## cubic TbCu₄Au (space group F-43m), (100) surface plane, terminated by half a plane of Au, with 2 Cu beneath
DFT-r2SCAN results
surface energy: 1.54 J/m²

## Ca3WN3 (space group Cmcm), (111) surface
DFT-r2SCAN results
surface energy: 1.09 J/m²

## orthorhombic PbBiO₂Cl (space group Cmcm), (110) surface plane, slab thickness = 5.1 Å
PET-MAD-S 1.6+D3(BJ) (machine-learned potential) results
surface energy: 0.53 J/m²

## tetragonal CaLa₂Te₄ (space group I-42d), (100) surface plane
DFT-r2SCAN results
surface energy: 0.50 J/m²

## monoclinic MgV₄₇N₂₄ (space group Cm), (111) surface plane
DFT-PBEsol results
surface energy: 2.98 J/m²

## orthorhombic BiIn₂Te₃ (space group Immm), (001) surface plane
DFT-r2SCAN results
surface energy: 0.22 J/m²

## TaWMoSi6 (space group I4mm), (110) surface, 9.1 Å film
rev-vdW-DF2 results
remark: doubtful: it includes the strain energy of another functional's geometry
surface energy: 2.50 J/m²

## tetragonal Ti₂Co₂SnTe (space group P-4m2), (100) surface plane, spin polarization neglected
r2SCAN+rVV10 results
remark: may be polar
surface energy: 2.13 J/m²

## orthorhombic Mg₂ZnO₃ (space group Cmmm), (010) surface plane, slab thickness = 19.1 Å
r2SCAN+rVV10 results
surface energy: 1.17 J/m²

## tetragonal Nb₂WB₂ (space group P4/mbm), (221) surface plane
DFT-r2SCAN results
surface energy: 3.56 J/m²

## Cd2Ge2AsP3 (space group C2), (31-1) surface
DFT-r2SCAN results
surface energy: 0.76 J/m²

## orthorhombic Sc₃AlSi₂ (space group Immm), (001) surface plane
r2SCAN+rVV10 results
surface energy: 1.33 J/m²